First-principles data

| formula | functional | λ × mean-squared phonon energy from r2SCAN (SOC correction included, if any) [meV²] | logarithmic average phonon frequency ω_log in r2SCAN, including any spin-orbit correction [meV] |
|---|---|---|---|
| α-hafnium | Eliashberg theory (on r2SCAN's linear response, with PBEsol's spin-orbit correction) | 59 | 11.1 |